[r2SCAN] Ga₄La₂PtRh₃ (P4̄m2): Drude plasma frequency = 4.03 eV, square root of the mean-square Fermi velocity = 4.89 ×10⁵ m/s, ρλ = 15.4 ×10⁻¹⁶ Ω m², minimum plasma frequency = 3.08 eV, maximum plasma frequency = 4.43 eV, resistivity–mean free path product along the best axis = 12.5 ×10⁻¹⁶ Ω m²
[r2SCAN] FeIr₄ (R3̄m): frequency of the lowest Γ-point optical mode (negative values denote imaginary frequencies) = 60.21 1/cm
[HSE06] Mg3Nb2O8 (Cmce), O vacancy, site 8f at 0 0.24 0.23 (remark: further charges may be stable): E(2+/0) - E_VBM = 4.36 eV, E_CBM - E(2+/0) = 1.75 eV, E(0/1-) - E_VBM = 5.53 eV, E_CBM - E(0/1-) = 0.58 eV
[HSE06] S₂Ti (P4₂/mnm) (remark: doubtful: it includes the strain energy of another functional's geometry): formation energy from the elements = -1.3 eV per atom [measured: S2Ti (A (low-temperature solid), P-3m1): formation enthalpy -407.1 kJ/mol (298 K)]
[r2SCAN+rVV10] AuLa₄SeTe₂ (P2/m): number of electrons in occupied 5d states per La atom = 2.2, barycentre of the filled part of the La 5d band referenced to the Fermi energy = -2.55 eV, number of electrons in occupied 4f states per La atom = 0.2, barycentre of the filled part of the La 4f band referenced to the Fermi energy = -2.43 eV, number of electrons in occupied 5d states per Au atom = 9.5, barycentre of the filled part of the Au 5d band referenced to the Fermi energy = -5.10 eV
[r2SCAN] Ca2ReN3 (C2/c): average Bader charge of Ca = 1.48 e, average Bader charge of Re = 1.62 e, average Bader charge of N = -1.52 e
[r2SCAN] Bi₃GaO₆ (P2₁/c): formation energy from the elements = -1.4 eV per atom
[r2SCAN+rVV10 with HSE06 band edges] Au (001) coating on PbWO₄ (101): ΦBn = 2.58 eV
[r2SCAN+rVV10] single-layer GeSe/W (100) (remark: the sheet didn't stay whole): unrelaxed work of separation W_sep = 5.560 J m⁻², contact work function = 4.197 eV, vacuum level change (sheet-covered minus bare surface) = 0.291 eV
[r2SCAN+rVV10] Ag₂Br₉Cs₃Np (P3̄m1): net magnetic moment μ = 0.0 μ_B/atom
[r2SCAN+rVV10] C₁₁H₁₁N₃S₂ (P1̄): formation energy from the elements = 0.0 eV per atom
[HSE06] Ruddlesden-Popper O₄Sr₂Ti, interstitial Sr (Srᵢ) (remark: further charges may be stable): E(2+/1+) - E_VBM = 3.50 eV, E_CBM - E(2+/1+) = 0.01 eV, E(1+/0) - E_VBM = 3.52 eV, E_CBM - E(1+/0) = 0.00 eV
[r2SCAN] Au₂InLi₄Sn (R3m): optical transmission window width above the lowest-energy plasmon = 0.00 eV, spectral width of the hyperbolic region = 0.00 eV, CIE 1976 a,b chroma = 59, CIE 1976 lightness (L*) = 89, a* value = -10, CIE b* = 58
[r2SCAN] Ge₃SiTi₂ (C222₁): shear modulus = 99 GPa, E-modulus = 235 GPa
[r2SCAN] Cu₃InZn₃ (Pmmm): mean atomic volume = 14 Å^3/atom
[r2SCAN+U] Ca2MnO4 (I4/mmm): Mn–O nearest-neighbor distance = 1.85 Å, Ca–O nearest-neighbor distance = 2.27 Å
[r2SCAN shifted to the HSE06 gap] C₂Cs₂Pd (P3̄m1): static index of refraction (electronic only) = 2.19, optical permittivity ε_opt = 4.79, refractive index at 589 nm = 2.51, long-wavelength refractive-index anisotropy = 0.551, optical birefringence at 589 nm = 1.013, direct optical absorption onset E_onset at 1 μm⁻¹ = 2.60 eV
[PBEsol] Cs2MgPb (Cmcm) (remark: without LO-TO splitting): highest Γ-point phonon frequency = 274 1/cm
[r2SCAN] N₃TaTi (P6₃/mmc): mean atomic volume = 14 Å^3/atom
[r2SCAN] BaCuO₆Se₂ (P2₁/c): distance to the convex hull = 6 meV per atom, atomization energy per atom = 4.24 eV per atom, D_calc = 4.83 g/cm³
[r2SCAN+rVV10] ClH₂Y (R3̄m): out-of-plane distance between a layer's outermost nuclei = 6.76 Å, lattice strain on going from bulk to free-standing monolayer = 0.0 %, repeat distance per layer in the bulk = 9.74 Å, closest atomic contact between neighboring layers = 3.67 Å
[r2SCAN] Hf₅Ru₆Sn (Immm): ρλ along the worst axis = 187 ×10⁻¹⁶ Ω m²
[r2SCAN] AlIn₄N₅ (P2₁): D_calc = 6.43 g/cm³, E_compound − E_competing phases = 14 meV per atom, atomization energy per atom = 4.11 eV per atom
[HISS] MgSiO3 post-perovskite (Cmcm), (110) surface, 5.2 Å film (remark: doubtful: it includes the strain energy of another functional's geometry): E_surf = 1.1 J m⁻²